Calculated properties

Compound, Space group, Theory, ΔE_hull [meV atom⁻¹], Atomization energy per atom [eV per atom], Density of states at the Fermi level [per eV per atom], Bare Sommerfeld coefficient [mJ/(mol K²)], Mass density [g/cm3], SOC-corrected formation energy [eV per atom]
TiTeS, P3m1, r2SCAN+rVV10, 15, 4.69, 0.33, 2.34, 4.90, -1.187